Simulation summary

- AuYF6 (R-3): HSE unit cell volume (hexagonal axes) 450.4 Å³, number of formula units Z 3
- AuLa2Si (Pmmm): MACE-MPA-0 (machine-learned potential) (remark: doubtful: it relaxed to a cell whose proportions differ from the given one's by over 8%) cell volume V (4 atoms) 105.5 Å³, volume per atom 26.38 Å³
- GaCoSe3 (Pmc2_1): r2SCAN+rVV10 unit cell volume (20 atoms) 425.8 Å³, volume per atom 21.29 Å³
- calcite-type ScBO3 (R-3c): SevenNet-l3i5 (machine-learned potential) unit cell volume (hexagonal axes, 30 atoms) 308.4 Å³
- perovskite Ni3MgC: vdW-DF3-opt2 conventional cell volume (Z = 1) 54.75 Å³
- PdCaSeO6 (P312): SevenNet-l3i5 (machine-learned potential) unit-cell volume (9 atoms) 116.1 Å³
- AlZr4N2 (Cmcm): r²SCAN unit cell volume 443.5 Å³, number of atoms in the cell 28
- GaAg6Mg2 (P4_2/mnm): r2SCAN+rVV10 cell volume 304.4 Å³, number of formula units Z 2
- NiMnTe4 (P2/m): r2SCAN+rVV10 unit cell volume 146.9 Å³, number of atoms in the cell 6, volume per atom 24.49 Å³
- In3AlP3As (Amm2): GGA-PBEsol volume of the unit cell (16 atoms) 394.2 Å³, volume per atom 24.64 Å³
- Zr3SeS (Cmcm): PET-MAD-S 1.6 (machine-learned potential) volume of the unit cell 423.5 Å³, number of formula units Z 4
- Zn2Cd5Se7 (R3m): SevenNet-0 (machine-learned potential) unit cell volume (hexagonal axes) 1180 Å³, number of atoms in the cell 42
- NbZrHfN3 (Imm2): PET-OMAD-S (machine-learned potential) cell volume 134.7 Å³, number of formula units Z 2
- SnHfO4 (Cmmm): PET-OMat-S (machine-learned potential) conventional cell volume 152.2 Å³, number of formula units Z 2
- K3DySc2O6 (I-42d): HSE volume of the conventional unit cell 904.8 Å³, number of formula units Z 4
- Cs2CaTa2O7 (Imm2): r²SCAN unit cell volume 387.1 Å³, number of formula units Z 2